* rhombohedral BaPdCuAl (R3m): LDA mean atomic volume 22 Å³ per atom